Computed values

r2SCAN+rVV10 run on NaNpH2Cl8 (P-1) finished: magnetic moment = 2.00 μB/formula unit
r2SCAN meta-GGA run on Sr2NbO4 (I4/mmm) finished: magnetic moment = 0.00 μB/formula unit
r2SCAN+rVV10 run on KAl(CO3)2 (R-3c) finished: magnetic moment = 0.00 μB/formula unit
r2SCAN meta-GGA run on IrSb (P6_3/mmc) finished: magnetic moment = 0.00 μB/formula unit